Calculated properties

- LiCeCu2P2 (P-3m1), (11-20) surface, 4.0 Å film: DFT (r2SCAN) surface ionization energy 3.27 eV
- hexagonal CCsFO3Pb(10-10) surface (P-6m2), Cs-terminated, with 2 O beneath, from the bulk band edges: DFT (r2SCAN) surface ionization energy 3.62 eV